Computed values

At the r2SCAN meta-GGA level, Sc(OH)3 [R-3] shows a net moment of 0.00 μB per formula unit.

At the r2SCAN meta-GGA level, Nb2CoRhB2 [P21/m] shows a total spin moment per formula unit of 0.00 μB.